compound & theory & result \\
\hline
CsICl$_{2}$(10$\bar{1}$1)/HgCdTe$_{2}$(112) [zincblende (110)] interface & r²SCAN+rVV10 with HSE06 band edges & valence band offset E$_{v}$(CsICl$_{2}$) − E$_{v}$(HgCdTe$_{2}$) -1.54 eV; conduction band offset E$_{c}$(CsICl$_{2}$) − E$_{c}$(HgCdTe$_{2}$) 1.23 eV \\
Bi$_{2}$OS$_{2}$(001)/HfSiO$_{4}$(100) interface & r²SCAN+rVV10 with HSE06 band edges & valence band offset E$_{v}$(Bi$_{2}$OS$_{2}$) − E$_{v}$(HfSiO$_{4}$) 3.32 eV; conduction band offset E$_{c}$(Bi$_{2}$OS$_{2}$) − E$_{c}$(HfSiO$_{4}$) -3.03 eV \\
ZrSe$_{3}$(001)/GeS(100) interface, lattice match 2 & r²SCAN+rVV10 with HSE06 band edges & valence band offset E$_{v}$(ZrSe$_{3}$) − E$_{v}$(GeS) -0.407 eV; conduction band offset E$_{c}$(ZrSe$_{3}$) − E$_{c}$(GeS) -1.15 eV \\
Li$_{2}$S(111)/AlF$_{3}$(01$\bar{1}$2) interface & r²SCAN+rVV10 with HSE06 band edges & valence band offset E$_{v}$(Li$_{2}$S) − E$_{v}$(AlF$_{3}$) 8.28 eV; conduction band offset E$_{c}$(Li$_{2}$S) − E$_{c}$(AlF$_{3}$) 1.86 eV \\
K$_{2}$PdCl$_{6}$(100)/BaSnO$_{3}$(100) interface, lattice match 2 & r²SCAN+rVV10 with HSE06 band edges & valence band offset E$_{v}$(K$_{2}$PdCl$_{6}$) − E$_{v}$(BaSnO$_{3}$) -0.809 eV; conduction band offset E$_{c}$(K$_{2}$PdCl$_{6}$) − E$_{c}$(BaSnO$_{3}$) -1.26 eV \\
Fm-3m GeTe(100) on P63/mmc CuAlO2(10-10) & r²SCAN+rVV10 with HSE06 band edges & valence band offset E$_{v}$(GeTe) − E$_{v}$(CuAlO$_{2}$) 1.83 eV; conduction band offset E$_{c}$(GeTe) − E$_{c}$(CuAlO$_{2}$) -1.40 eV \\
AlP(110)/CuGaS$_{2}$(110) interface & r²SCAN+rVV10 with HSE06 band edges & valence band offset E$_{v}$(AlP) − E$_{v}$(CuGaS$_{2}$) -0.112 eV; conduction band offset E$_{c}$(AlP) − E$_{c}$(CuGaS$_{2}$) -0.0306 eV \\
CuAlSe$_{2}$(110)/YPtSb(110) interface, lattice match 2 & r²SCAN+rVV10 with HSE06 band edges & valence band offset E$_{v}$(CuAlSe$_{2}$) − E$_{v}$(YPtSb) -1.11 eV; conduction band offset E$_{c}$(CuAlSe$_{2}$) − E$_{c}$(YPtSb) 0.556 eV \\